When HfS2 (hafnium disulfide) (P2_1/m) (at a temperature of 600 K) is calculated with DFT (r2SCAN), the median free path of the heat carriers is 26 nm, the median group velocity vg of the heat carriers is 2.4 km s⁻¹ and the median relaxation time τ of the heat carriers is 10 ps.
When beta-iron(III) oxide (at a temperature of 300 K) is calculated with r2SCAN+U, the median free path of the heat carriers is 76 nm, the median group velocity vg of the heat carriers is 3.9 km s⁻¹ and the median relaxation time τ of the heat carriers is 13 ps.